the strontium calcium bismuth sulfide Sr₂Ca₂Bi₂S [I4/mmm, tetragonal] was studied in LDA, where its unit cell volume equals 445.6 Å³, its number of formula units Z equals 2 and its volume per atom equals 31.83 Å³.
Within HSE, the barium molybdenum oxide Ba₂MoO₅ [P1, triclinic] is found to have a volume of the conventional unit cell (32 atoms) of 627.8 Å³ and a volume per atom of 19.62 Å³.
Within MACE-MPA-0 (machine-learned potential), Co₂FeAl intermetallic [P4/mmm, tetragonal] is found to have a unit cell volume (4 atoms) of 46.96 Å³.
Cu₂CdGeTeS₃ [Cm, monoclinic] was studied in r²SCAN, where its conventional cell volume equals 348.0 Å³, its number of formula units Z equals 2 and its volume per atom equals 21.75 Å³.
RbPd4S2 [Cmmm] was studied in r²SCAN, where its unit-cell volume (14 atoms) equals 277.2 Å³.
Ga₅PBi₂Sb₂ [R3m, rhombohedral] was studied in HSE12s, where its unit cell volume (hexagonal axes) equals 847.5 Å³ and its number of atoms in the cell equals 30.
Within GGA-PBEsol, MnNi₅ intermetallic [Cmmm, orthorhombic] is found to have a unit cell volume of 127.9 Å³, a number of formula units Z of 2 and a volume per atom of 10.66 Å³.
Within r²SCANh, the potassium copper niobium selenide K₂CuNbSe₄ [Fddd, orthorhombic] is found to have a volume of the conventional unit cell of 1889 Å³ and a number of formula units Z of 8.
Within r²SCAN, the potassium copper oxide K₄CuO₄ [I-4, tetragonal] is found to have a conventional cell volume (18 atoms) of 353.9 Å³ and a volume per atom of 19.66 Å³.
Within GGA-PBEsol, potassium astatide [Fm-3m, cubic] is found to have a unit cell volume (Z = 4) of 371.6 Å³.
Within PET-OMat-S (machine-learned potential), diamond-cubic Ge [Fd-3m] is found to have a unit-cell volume of 191.9 Å³, a number of atoms in the cell of 8 and a volume per atom of 23.99 Å³.
anti-NiAs-type rhodium monoboride was studied in MACE-MPA-0 (machine-learned potential), where its volume of the unit cell (4 atoms) equals 40.99 Å³ and its volume per atom equals 10.25 Å³.
vanadium(II) chloride [C2/m, monoclinic] was studied in PBE+D3(BJ), where its conventional cell volume (Z = 2) equals 121.5 Å³.
Within r²SCAN, Ga4PAs3 [Amm2] is found to have a unit cell volume of 353.5 Å³ and a number of formula units Z of 2.
Within GGA-PBEsol, potassium telluride [Pnma, orthorhombic] is found to have a cell volume of 476.8 Å³ and a number of atoms in the cell of 12.
Within r²SCAN, the lanthanum sulfide La₃S₅ [P6₃/mcm, hexagonal] is found to have a volume of the conventional unit cell of 383.5 Å³, a number of formula units Z of 2 and a volume per atom of 23.97 Å³.
the gold indium sulfide Au₃₁InS₁₆ [R-3m, rhombohedral] was studied in B3LYP, where its unit cell volume (hexagonal axes, 144 atoms) equals 3866 Å³ and its volume per atom equals 26.85 Å³.
Ni₅Ga₂Al intermetallic [I4/mmm, tetragonal] was studied in r²SCAN, where its cell volume equals 183.2 Å³ and its number of atoms in the cell equals 16.
CuPt-ordered In₂SbAs was studied in GGA-PBEsol, where its conventional cell volume (hexagonal axes) equals 377.0 Å³, its number of formula units Z equals 3 and its volume per atom equals 31.42 Å³.
Within MACE-MPA-0 (machine-learned potential), Ga₂AlPAs₂ [P3m1, trigonal] is found to have a conventional cell volume of 135.5 Å³ and a number of formula units Z of 1.
Within GGA-PBE, PdPt₃GeSi₃ [Pm, monoclinic] is found to have a unit cell volume (Z = 1) of 125.2 Å³.
Within r²SCAN, WMoCo intermetallic [P3m1, trigonal] is found to have a unit-cell volume (Z = 1) of 43.56 Å³ and a volume per atom of 14.52 Å³.
the lutetium iron oxide Lu₄Fe₃O₁₂ [C2, monoclinic] was studied in r²SCAN+U, where its unit cell volume (38 atoms) equals 436.2 Å³ and its volume per atom equals 11.48 Å³.
Within r²SCAN+SOC, the titanium vanadium aluminum carbide Ti₅VAl₂C₄ [P3m1, trigonal] is found to have a unit cell volume of 148.0 Å³, a number of formula units Z of 1 and a volume per atom of 12.34 Å³.
Within WC, silver indium telluride [P3m1, trigonal] is found to have a cell volume V (4 atoms) of 132.1 Å³.
Within rVV10, tetragonal cesium superoxide is found to have a volume of the unit cell of 135.3 Å³ and a number of formula units Z of 2.
Within GGA-PBEsol, the strontium copper germanide SrCu₂Ge₂ [I4/mmm, tetragonal] is found to have a cell volume V (10 atoms) of 179.8 Å³ and a volume per atom of 17.98 Å³.
Within r²SCAN, the silver aluminum oxide Ag₄AlO₂ [R-3m, rhombohedral] is found to have a unit cell volume (hexagonal axes) of 287.1 Å³ and a number of formula units Z of 3.
Sr2FeSi2O7 [P-421m] was studied in r²SCAN, where its unit cell volume (24 atoms) equals 337.9 Å³ and its volume per atom equals 14.08 Å³.
Within r²SCAN, Zn₂Be₃Si₅N₁₀ [Pc, monoclinic] is found to have a unit cell volume (Z = 4) of 728.8 Å³.
Within r²SCAN, cesium tin iodide [Cmmm, orthorhombic] is found to have a unit cell volume of 959.2 Å³, a number of formula units Z of 4 and a volume per atom of 47.96 Å³.
Within r²SCAN+U, NiCrO(PO₄) [C2/c, monoclinic] is found to have a cell volume V of 342.4 Å³ and a number of formula units Z of 4.